Calculated properties

| formula | space group | theory | result |
|---|---|---|---|
| C14H14Cu2I2N4 | P-1 | r2SCAN+rVV10 shifted to the HSE06 gap | computed absorption onset energy minus bandgap 0.17 eV; direct optical absorption onset E_onset at 10 μm⁻¹ 2.77 eV; α at 589 nm (direct transitions only) 0.00 per μm; η_max of an ideal 0.5 μm thick solar cell (direct transitions only) 12.2 % |
| UNpNiOs | F-43m | DFT (r2SCAN) | DOS(EF) 0.66 per eV per atom |